DFT results

CoPdZn2 in I4/mmm by r2SCAN meta-GGA → largest local moment 1.85 μB, saturation magnetization 0.00 T, Fermi-level spin polarization magnitude 0.00 %, energy of the lowest non-ferromagnetic order relative to the ferromagnetic state -68 meV per magnetic atom